Crystal & Symmetry & Theory & Remark & Total magnetic moment [μB/formula unit] \\
\hline
Ge3I8Y8 & R-3m, #166 & r2SCAN+rVV10 & the magnetic order is undecided & 0.98 \\